According to r²SCAN, Gd₃Ag₂Al₇ (R-3m) has an absorption of a small sphere in water (400 to 700 nm) of 12 μm²/μm³ and an absorption of a small sphere in water (700 to 1350 nm) of 4.3 μm²/μm³.

At the r²SCAN level, Mg2IrPd (P4/mmm) shows an absorption of a small sphere in water (400 to 700 nm) of 20 μm²/μm³ and an absorption of a small sphere in water (700 to 1350 nm) of 4.7 μm²/μm³.

According to r²SCAN, Au₂Zn₄Ga (C2/m) has an absorption of a small sphere in water (400 to 700 nm) of 9.8 μm²/μm³ and an absorption of a small sphere in water (700 to 1350 nm) of 3.1 μm²/μm³.

At the r²SCAN level, V2WMo5 (I4/mmm) shows an absorption of a small sphere in water (400 to 700 nm) of 10 μm²/μm³ and an absorption of a small sphere in water (700 to 1350 nm) of 3.8 μm²/μm³.

At the r²SCAN level, LuNiB₄ (Pbam) shows an absorption of a small sphere in water (400 to 700 nm) of 15 μm²/μm³ and an absorption of a small sphere in water (700 to 1350 nm) of 8.5 μm²/μm³.

At the r²SCAN level, LaInSnGe (Pmmm) shows an absorption of a small sphere in water (400 to 700 nm) of 15 μm²/μm³ and an absorption of a small sphere in water (700 to 1350 nm) of 3.1 μm²/μm³.

According to r²SCAN, Gd₂OsIrP₂O₂ (P-4m2) has an absorption of a small sphere in water (400 to 700 nm) of 12 μm²/μm³ and an absorption of a small sphere in water (700 to 1350 nm) of 2.1 μm²/μm³.

At the r²SCAN level, ScPd₆Sb₂ (C2/m) shows an absorption of a small sphere in water (400 to 700 nm) of 18 μm²/μm³ and an absorption of a small sphere in water (700 to 1350 nm) of 6.2 μm²/μm³.

At the r²SCAN level, Sc₂Ru₁₂Si₇ (P-6) shows an absorption of a small sphere in water (400 to 700 nm) of 13 μm²/μm³ and an absorption of a small sphere in water (700 to 1350 nm) of 4.8 μm²/μm³.

At the r²SCAN level, LaMg₃Ge₂ (C2/m) shows an absorption of a small sphere in water (400 to 700 nm) of 12 μm²/μm³ and an absorption of a small sphere in water (700 to 1350 nm) of 5.3 μm²/μm³.

According to r²SCAN, Zr₄InC₂ (R-3m) has an absorption of a small sphere in water (400 to 700 nm) of 15 μm²/μm³ and an absorption of a small sphere in water (700 to 1350 nm) of 6.0 μm²/μm³.

At the r²SCAN level, YRh₃Sn₂ (P6mm) shows an absorption of a small sphere in water (400 to 700 nm) of 18 μm²/μm³ and an absorption of a small sphere in water (700 to 1350 nm) of 4.0 μm²/μm³.

According to r²SCAN, Ca₆ZnGa₅ (Cmmm) has an absorption of a small sphere in water (400 to 700 nm) of 25 μm²/μm³ and an absorption of a small sphere in water (700 to 1350 nm) of 6.0 μm²/μm³.

At the r²SCAN level, SrNiIrB₂ (I-4m2) shows an absorption of a small sphere in water (400 to 700 nm) of 20 μm²/μm³ and an absorption of a small sphere in water (700 to 1350 nm) of 8.6 μm²/μm³.

According to r²SCAN, RhSi (P2₁/c) has an absorption of a small sphere in water (400 to 700 nm) of 10 μm²/μm³ and an absorption of a small sphere in water (700 to 1350 nm) of 2.8 μm²/μm³.

At the r²SCAN level, orthorhombic Mo₂NiB₂ shows an absorption of a small sphere in water (400 to 700 nm) of 10 μm²/μm³ and an absorption of a small sphere in water (700 to 1350 nm) of 4.1 μm²/μm³.